Computed values

CsZnF4 in C2/c was studied in r²SCAN, where its E(VB) − E(VB−1) in the spin channel of the valence-band maximum equals 0.00 eV.
Within r²SCAN, amorphous Ni55Ir18P18Ta9 (remark: a learned potential made the glass) is found to have a phonon heat capacity Cv(500 K) in the harmonic approximation of 0.272 J g⁻¹ K⁻¹ and a phonon heat capacity Cv(600 K) in the harmonic approximation of 0.275 J g⁻¹ K⁻¹.
Ra2YCr3O8 in P4/mmm was studied in r²SCAN+U, where its imaginary part of the interband dielectric function at 3 eV equals 1.6 and its imaginary part of the interband dielectric function at 5 eV equals 3.7.
Within r²SCAN, YNiAl intermetallic in No. 57 is found to have an imaginary part of the interband dielectric function at 3 eV of 11 and an imaginary part of the interband dielectric function at 5 eV of 7.0.
Within r²SCAN + SOC, MgMnGa₂O₆ (magnesium manganese gallium oxide) in No. 146 is found to have a MCA constant of 0.013 MJ/m³ and an E_MCA of 0.0077 meV per magnetic atom.
Pm-3m Sr3BiN(110) on C2/c LuNbO4(010) was studied in r²SCAN+rVV10, where its ideal work of separation (W_sep) equals 0.54 J m-2, its shortest film–substrate distance equals 2.64 Å and its interfacial dipole shift equals -1.97 eV.
NaBiTe₂ (sodium bismuth telluride) in No. 166 was studied in r²SCAN+rVV10, where its CBM effective mass equals 0.19 m0.
Ba₂Mo₃O₁₀ (barium molybdenum oxide) in No. 12 was studied in r²SCAN+U and HSE06, where its εs equals 40.7.
Within r²SCAN, the (101) surface plane of YPdGa intermetallic in No. 62 (YPd-terminated, with Y beneath) is found to have a half the trace of the surface stress tensor (tensile positive) of 1.2 N/m.
Within r²SCAN, ScTi₂Co₂ intermetallic in No. 127 is found to have an imaginary part of the interband dielectric function at 0.5 eV of 62, an imaginary part of the interband dielectric function at 0.75 eV of 39, an imaginary part of the interband dielectric function at 1 eV of 34, an imaginary part of the interband dielectric function at 1.25 eV of 37, an imaginary part of the interband dielectric function at 1.5 eV of 32 and an imaginary part of the interband dielectric function at 2 eV of 23.
Within r²SCAN+U, Sr₃CoNbO₇ (strontium cobalt niobium oxide) in No. 110 is found to have a Co-site Vzz of 9.10 ×10²¹ V/m², an EFG asymmetry (Co) of 0.24, a Co quadrupolar coupling magnitude of 92.4 MHz, a highest-frequency Co NQR line of 19.7 MHz, a Nb-site Vzz of -7.21 ×10²¹ V/m² and an EFG asymmetry (Nb) of 0.01.
Within r²SCAN, LaRh₂PdB (lanthanum rhodium palladium boride) in No. 123 is found to have an imaginary part of the interband dielectric function at 0.5 eV of 9.4, an imaginary part of the interband dielectric function at 0.75 eV of 12, an imaginary part of the interband dielectric function at 1 eV of 15, an imaginary part of the interband dielectric function at 1.25 eV of 19, an imaginary part of the interband dielectric function at 1.5 eV of 23 and an imaginary part of the interband dielectric function at 2 eV of 27.
manganese dihydrogen diphosphate in No. 15 was studied in r²SCAN+U, where its Mn-projected mean phonon frequency equals 183 1/cm, its H-projected mean phonon frequency equals 1598 1/cm, its P-projected mean phonon frequency equals 638 1/cm and its O-projected mean phonon frequency equals 515 1/cm.
Within r²SCAN, the (112) surface plane of BaIn₂Al₂ intermetallic in No. 139 is found to have a surface energy γ of 0.66 J m-2.
Within r²SCAN+rVV10, amorphous Sn72In23Ga5 oxide (remark: a learned potential made the glass) is found to have a phonon heat capacity Cv(500 K) in the harmonic approximation of 0.440 J g⁻¹ K⁻¹ and a phonon heat capacity Cv(600 K) in the harmonic approximation of 0.454 J g⁻¹ K⁻¹.
Within r²SCAN+rVV10 shifted to the HSE06 gap, Ba2GeTe3 in C2/c is found to have a theoretical absorption onset energy minus bandgap of 0.41 eV, a threshold energy for direct absorption of 10 per micrometer of 2.86 eV, a direct contribution to the absorption coefficient at 589 nm of 0.00 per μm and a photovoltaic efficiency limit of a 0.5 μm film from direct optical transitions of 8.4 %.